Calculated properties

According to r2SCAN, Ti2Ge3 (Cmce) has a colour CIELAB (L*) of 78, a colour CIELAB (a*) of 1, a colour CIELAB (b*) of 1 and a colour CIELAB (C*) of 2. According to r2SCAN, Ca3Cu2Zn4 (C2/m) has a colour CIELAB (L*) of 88, a colour CIELAB (a*) of -1, a colour CIELAB (b*) of 2 and a colour CIELAB (C*) of 3. According to r2SCAN, Ca2CoGa4Ge2 (I4/mmm) has a colour CIELAB (L*) of 76, a colour CIELAB (a*) of 2, a colour CIELAB (b*) of 5 and a colour CIELAB (C*) of 5. At the r2SCAN level, Y6C2Te3Se (C2/m) shows a colour CIELAB (L*) of 63, a colour CIELAB (a*) of 1, a colour CIELAB (b*) of 5 and a colour CIELAB (C*) of 5. According to r2SCAN, TaMn2Ga5 (I4/mmm) has a colour CIELAB (L*) of 78, a colour CIELAB (a*) of 2, a colour CIELAB (b*) of 2 and a colour CIELAB (C*) of 3. According to r2SCAN, Li2Ba3TaO6 (P-3m1) has a colour CIELAB (L*) of 38, a colour CIELAB (a*) of -1, a colour CIELAB (b*) of -4 and a colour CIELAB (C*) of 4. According to r2SCAN, Tm3Ni6Si2 (Im-3m) has a colour CIELAB (L*) of 85, a colour CIELAB (a*) of -4, a colour CIELAB (b*) of 12 and a colour CIELAB (C*) of 13. According to r2SCAN, SrLaPt8B2 (P6/mmm) has a colour CIELAB (L*) of 78, a colour CIELAB (a*) of 3, a colour CIELAB (b*) of 4 and a colour CIELAB (C*) of 5.